DFT results

phonons at Γ and the response to a field (r²SCAN) gives In6MoO12 in R-3 a static relative permittivity supplied to AMSET of 73.5 and an effective polar-mode energy Epo of 58 meV.